Calculated properties

With DFT-r2SCAN, we obtain for SrCa3CdO5 (Immm) a net magnetic moment of 0.00 μB per formula unit.

Calculations on tetragonal AlOHF2 (#141) with DFT-HSE06 yield a total magnetic moment per formula unit of 0.00 μB.

With r2SCAN+rVV10, we obtain for monoclinic NbAuSe4 (#12) a magnetic moment of 0.00 μB/formula unit.

With r2SCAN+U+rVV10, we obtain for Co2TaSbO6 (P21) a magnetic moment per formula unit of 0.00 μB.

With r2SCAN0, we obtain for orthorhombic sodium tetrachloroberyllate (Na2BeCl4) (#62) a magnetic moment of 0.00 μB/formula unit.

Calculations on alpha-MnTe (P63/mmc) with DFT (LDA) (remark: not the ground state) yield a net moment of 3.88 μB/formula unit.

With rev-vdW-DF2, we obtain for trigonal PtVS4 (#164) (remark: another spin order may be lower) a net moment of 1.05 μB/formula unit.

Calculations on monoclinic Au3Ir4Fe2 (#12) with MGGAC (remark: another spin order may be lower) yield a total magnetic moment per formula unit of 9.00 μB.

With DFT-HSE06, we obtain for orthorhombic Ni2PtCo3Fe4 (#38) (remark: another spin order may be lower) a net magnetic moment of 19.51 μB per formula unit.

Calculations on rhombohedral HfBa4O6 (#167) with DFT-r2SCAN yield a magnetic moment per formula unit of 0.00 μB.

With DFT-r2SCAN, we obtain for MgIrZn2 (Cmcm) a net magnetic moment of 0.00 μB per formula unit.

Calculations on monoclinic Pt4U2CaBa (#13) with DFT-r2SCAN yield a net moment of 0.00 μB/formula unit.

Calculations on hexagonal CoKCl3 (#194) with r2SCAN+U yield a total spin moment per formula unit of 0.00 μB.

Calculations on tetragonal Al8Mn4La (#139) with DFT-PBE (remark: other calculations of this phase find no net moment) yield a total magnetic moment of 8.69 μB/formula unit.

Calculations on orthorhombic AgRbO2 (#63) with r2SCAN+rVV10 yield a magnetic moment of 0.00 μB/formula unit.

With r2SCAN+rVV10, we obtain for orthorhombic AlCdAgTe3 (#20) a magnetic moment per formula unit of 0.00 μB.

With r2SCAN+D4, we obtain for orthorhombic silver sulfide (Ag2S) (#63) a magnetic moment of 0.00 μB per formula unit.

With DFT-r2SCAN, we obtain for malanite (Pt2CuS4) a total magnetization per formula unit of 0.00 μB.

Calculations on tetragonal FeTa5 (#123) with DFT-HSE06 (remark: other calculations of this phase find no net moment) yield a magnetic moment per formula unit of 0.62 μB.

Calculations on α-diniobium carbide (#62) with DFT-r2SCAN yield a net magnetic moment of 0.00 μB per formula unit.

Calculations on Ba8HfTi7O24 (I4mm) with DFT-HSE06 yield a total magnetic moment of 0.00 μB/formula unit.

With WC, we obtain for Sr2OsGeO6 (Fm-3m) (remark: another spin order may be lower) a net magnetic moment of 1.98 μB per formula unit.

Calculations on tetragonal BiNiO4 (#109) with DFT-PBEsol yield a net magnetic moment of 0.84 μB/formula unit.

Calculations on triclinic Ni5Si3 (#2) with DFT-r2SCAN yield a net moment per formula unit of 0.00 μB.